Calculated properties

Within DFT (PBEsol), Nb2B3 [Cmcm] is found to have a volume of 9.9 Å³/atom.